| Crystal | Symmetry | Theory | Remark | Result |
|---|---|---|---|---|
| Cs2NaMoBr6 | Fm-3m, no. 225 | r2SCAN+U+rVV10 | - | unit cell volume 1308 Å³; number of atoms in the cell 40 |
| chalcopyrite ZnGeSb2 | I-42d | HISS | - | unit cell volume 449.5 Å³; number of atoms in the cell 16; volume per atom 28.09 Å³ |
| Li2Mo2O7 (lithium dimolybdate) | P-1, no. 2 | r2SCAN+U+rVV10 | - | unit cell volume (22 atoms) 249.3 Å³ |
| LaMoN3 | Pmc21, no. 26 | PET-OMat-S+D3(BJ) (machine-learned potential) | doubtful: it relaxed to a cell whose proportions differ from the given one's by over 8% | unit cell volume (Z = 2) 129.3 Å³ |
| In7GaAs4Bi4 | Pm, no. 6 | PET-OMAD-S (machine-learned potential) | - | unit cell volume 512.9 Å³; number of atoms in the cell 16; volume per atom 32.06 Å³ |
| Ti2Nb2C3S | P63/mmc, no. 194 | r²SCAN | - | unit cell volume 189.1 Å³; number of formula units Z 2 |
| GdSF (gadolinium sulfofluoride) | P4/nmm, no. 129 | r²SCAN | - | unit cell volume 100.9 Å³; number of atoms in the cell 6 |
| AlGa3P2As2 | Pm, no. 6 | LDA | - | unit cell volume 167.9 Å³; number of formula units Z 1 |
| Zr2PtS3Se3 | P3m1, no. 156 | optB88-vdW | - | unit cell volume 210.5 Å³; number of formula units Z 1; volume per atom 23.39 Å³ |
| Mn5Ga2Si | I4/mmm, no. 139 | r²SCAN | - | unit cell volume (16 atoms) 205.0 Å³; volume per atom 12.81 Å³ |
| CdHgSTe | P3m1, no. 156 | PBEsol | - | unit cell volume (4 atoms) 118.8 Å³ |
| SiO2 (silicon(IV) oxide) | P21/c, no. 14 | r2SCAN+rVV10 | - | unit cell volume 323.0 Å³; number of formula units Z 8 |